First-principles data

| compound | space group | theory | reflectance dip wavelength [nm] | dip reflectivity R_dip [%] |
|---|---|---|---|---|
| AuGa₃Nb₂ | P6₃/mmc, No. 194 | DFT (r2SCAN) | 700 | 49 |